Calculated properties

formula & symmetry & system & theory & frequency below which heat is carried (50%) [cm-1] & frequency below which heat is carried (90%) [cm-1] \\
\hline
A15 RhV₃ & - & at 300 K & DFT-r2SCAN & 139 & 246 \\
trigonal VCaSrF₆ & P3̄1c, trigonal & at 300 K & r2SCAN+U & 45 & 134 \\
orthorhombic UCrO₄ & Pbcn, orthorhombic & at 300 K & r2SCAN+U & 65 & 174 \\
Zn2Ge3O8 & P4332 & at 600 K & DFT-r2SCAN & 47 & 95 \\
hexagonal WZnN₂ & P6₃mc, hexagonal & at 600 K & DFT-r2SCAN & 134 & 211 \\
trigonal ordered W₀.₅Mo₀.₅SeS & P3̄m1, trigonal & at 600 K & r2SCAN+rVV10 & 90 & 136 \\
rhombohedral GdRbSe₂ & R3̄m, rhombohedral & at 300 K & r2SCAN+rVV10 & 53 & 106 \\
monoclinic Al₂CaO₄ & P2₁/c, monoclinic & at 600 K & DFT-r2SCAN & 68 & 448 \\
rhombohedral BTe & R3̄m, rhombohedral & at 600 K & r2SCAN+rVV10 & 90 & 146 \\
tetragonal Zn₂GeSe₄ & I4̄2m, tetragonal & at 300 K & DFT-r2SCAN & 39 & 70 \\
trigonal ordered Ge₀.₅Si₀.₅O₂ & P3₁21, trigonal & at 300 K & DFT-r2SCAN & 56 & 160 \\
cubic AgBa₂Sb & Fm3̄m, cubic & at 300 K & r2SCAN+rVV10 & 42 & 78 \\
monoclinic Au₂NiF₈ & P2₁/c, monoclinic & at 600 K & r2SCAN+U & 33 & 129 \\
monoclinic MgSb₂S₄ & C2/m, monoclinic & at 600 K & r2SCAN+rVV10 & 42 & 147 \\
orthorhombic PdBaS₂ & Cmcm, orthorhombic & at 300 K & r2SCAN+rVV10 & 55 & 150 \\
monoclinic YNaP₂O₇ & P2₁, monoclinic & at 300 K & DFT-r2SCAN & 62 & 361 \\
kagome Sn₂Fe₃ & R3̄m, rhombohedral & at 600 K & DFT-r2SCAN & 61 & 197 \\
triclinic PrB₂O₄Cl & P1̄, triclinic & at 600 K & DFT-r2SCAN & 424 & 948 \\
Ga2TeS2 & I41md & at 600 K & r2SCAN+rVV10 & 27 & 91 \\
InGa2Sb3 & Cc & at 600 K & r2SCAN+rVV10 & 28 & 81 \\
orthorhombic PaS₂I & Pmmn, orthorhombic & at 300 K & r2SCAN+rVV10 & 45 & 119 \\
monoclinic CrMnF₄ & P2₁/c, monoclinic & at 300 K & r2SCAN+U & 65 & 203 \\
Ca4Bi2Te & I-42d & at 600 K & r2SCAN+rVV10 & 33 & 67 \\
PrCrTeO6 & P-31c & at 600 K & r2SCAN+U & 75 & 318 \\
orthorhombic Tm₂CaS₄ & Pnma, orthorhombic & at 300 K & DFT-r2SCAN & 42 & 113 \\
CrAsSe & P213 & at 300 K & DFT-r2SCAN & 66 & 126 \\
tetragonal GaPt₂Ti₂Sb & I4̄2d, tetragonal & at 300 K & DFT-r2SCAN & 48 & 104 \\
orthorhombic WDyB₄ & Pbam, orthorhombic & at 600 K & DFT-r2SCAN & 87 & 153 \\
monoclinic AuMnO₃ & P2₁/m, monoclinic & at 300 K & r2SCAN+U & 63 & 194 \\
Ca2Sn3O8 & P63mc & at 300 K & DFT-r2SCAN & 59 & 161 \\
anti-ReO3 Cu₃N & - & at 300 K & DFT-r2SCAN & 96 & 268 \\
tetragonal RuSbO₄ & I4₁md, tetragonal & at 300 K & DFT-r2SCAN & 97 & 213 \\